First-principles data

Calculations on a neutral gallium-site vacancy in cubic ordered Ga₀.₂₅Al₀.₇₅As (P4̄3m) (under gallium-rich conditions) with DFT-r2SCAN yield a unrelaxed formation energy of 4.34 eV. Calculations on a neutral N vacancy in MnSiN2 (Pna21) (site 4a at 0.05 0.59 0.34, N-rich) with DFT-r2SCAN yield a unrelaxed formation energy of 5.18 eV and a change of net moment of 1 μB. Calculations on a neutral carbon-site vacancy in monoclinic V₆CS₂ (C2/m) (under carbon-rich conditions) with DFT-r2SCAN yield a unrelaxed formation energy of 2.20 eV and a change of net moment of 0.0 μB. Calculations on a neutral nitrogen-site vacancy in orthorhombic InAl₂N₃ (Cmc2₁) (under N-rich growth conditions, 4a site at x = 0, y = 0.2, z = 0.58) with DFT-r2SCAN yield a unrelaxed formation energy of 4.08 eV. Calculations on a neutral gold-site vacancy in trigonal PtAu (P3̄m1) (under gold-rich conditions) with DFT-r2SCAN yield a unrelaxed formation energy of 0.69 eV and a change of net moment of 0.0 μB. Calculations on a neutral Ta vacancy in Ta2AlC MAX phase (P63/mmc) (Ta-rich) with DFT-r2SCAN yield a unrelaxed formation energy of 3.71 eV and a change of net moment of 0.0 μB. With r2SCAN+U, we obtain for a neutral oxygen-site vacancy in cubic SrMn₇O₁₂ (under oxygen-rich conditions) a unrelaxed formation energy of 3.89 eV and a change of net moment of 2 μB. Calculations on a neutral indium-site vacancy in cubic Cu₆InO₈ (Fm3̄m) (under indium-rich conditions) with DFT-r2SCAN yield a unrelaxed formation energy of 7.73 eV. Calculations on a neutral rhenium-site vacancy in tetragonal rubidium perrhenate (I4₁/a) (under rhenium-rich conditions) with DFT-r2SCAN yield a unrelaxed formation energy of 18.32 eV. Calculations on a neutral oxygen-site vacancy in beta-trilithium phosphate (Pmn2₁) (under O-rich growth conditions, 2a site at x = 0, y = 0.82, z = 0.83) with DFT-r2SCAN yield a unrelaxed formation energy of 5.76 eV and a change of net moment of 0.0 μB. With DFT-r2SCAN, we obtain for a neutral Pr vacancy in PrV2Al20 (Fd-3m) (Pr-rich) a unrelaxed formation energy of 2.82 eV and a change of net moment without 4f moments of 0.0 μB. Calculations on a neutral strontium-site vacancy in orthorhombic SrAlO(BO₃) (Pccn) (under strontium-rich conditions) with DFT-r2SCAN yield a unrelaxed formation energy of 11.04 eV and a change of net moment of 2 μB.